Calculated properties

formula, space group, method, remark, result
Ta-Mo-Cr compound Ta₃Mo₄Cr, No. 123, r²SCAN, -, cell volume V 127.3 Å³; number of atoms in the cell 8
Zn₄N (zinc nitride), No. 221, PBEsol, -, unit cell volume 68.76 Å³; number of formula units Z 1; volume per atom 13.75 Å³
Cd₄ZnSe₂S₃, No. 1, HSE06, -, conventional cell volume 255.9 Å³; number of atoms in the cell 10
BaCaBe4N4, I422, r2SCAN+rVV10, -, unit cell volume (20 atoms) 242.4 Å³
HfTi₂SiO₈, No. 10, SevenNet-l3i5 (machine-learned potential), -, unit cell volume 126.0 Å³; number of formula units Z 1
LaCuIn₂Si (lanthanum copper indium silicide), No. 44, r²SCAN, -, cell volume V (10 atoms) 220.3 Å³; volume per atom 22.03 Å³
Sc-Cu-Zn compound ScCu₂Zn, No. 194, r²SCAN, -, volume of the unit cell 120.4 Å³; number of atoms in the cell 8; volume per atom 15.05 Å³
B₂Al₂NAs₂P, No. 1, PET-OMat-S (machine-learned potential), -, unit-cell volume 115.8 Å³; number of formula units Z 1
KLaBiTaO₆, No. 99, PET-OMat-S (machine-learned potential), doubtful: this method may have relaxed the cell to another structure than the given one, cell volume V (Z = 1) 161.5 Å³
ZnCrPuO₆ (zinc chromium plutonium oxide), No. 163, r2SCAN+U, -, unit cell volume 205.0 Å³; number of atoms in the cell 18
LaRh₂As₂ (lanthanum rhodium arsenide), No. 129, MACE-MPA-0 (machine-learned potential), -, conventional cell volume 188.7 Å³; number of atoms in the cell 10
zinc-blende SiGe, -, PBE, -, unit-cell volume 176.8 Å³; number of formula units Z 4; volume per atom 22.10 Å³